{"compound": "rhombohedral calcium uranate", "method": "PBEsol with ACBN0's U's", "mean U of the most electronegative anion's p shell by ACBN0 [eV]": 6.7}